Computed values

Fe2Co3Ga(11-20) slab [P-3m1] by DFT (r2SCAN) => surface formation energy 2.44 J/m2